Simulation summary

Formula & Space group & System & Method & Result \\
\hline
GaGeTe$_{3}$Tl & Cmcm & - & r2SCAN+rVV10 & germanium electric field gradient (V$_{zz}$) 2.21 ×10²¹ V/m²; quadrupole asymmetry parameter for germanium 0.15; magnitude of e²qQ/h at the Ge site 10.5 MHz; highest nuclear quadrupole resonance frequency of germanium 1.75 MHz \\
Sr4PdO6 & R-3c & at 300 K & r2SCAN & frequency at 50% cumulative lattice thermal conductivity 66 cm-1; frequency at 90% cumulative lattice thermal conductivity 190 cm-1 \\
Cs2CeCl6 (dicesium cerium hexachloride) & P-3m1, trigonal & (01-11) face, 2 Cl termination above Cl & r2SCAN+rVV10 & tensile surface stress τ averaged over in-plane directions 0.1 N/m \\
thallium uranium titanium sulfide (Tl$_{2}$U$_{2}$TiS$_{6}$) & C2/m & - & r2SCAN+rVV10 & size of the spin moment per uranium atom with spin-orbit interaction included 2.01 μB; size of the spin moment per titanium atom with spin-orbit interaction included 0.91 μB; net spin magnetisation including spin-orbit coupling 5.76 μB per formula unit \\